rhombohedral Sn2Hf5Se12 (R-3m); hybrid DFT (HSE06); calculated direct band gap: 1.23 eV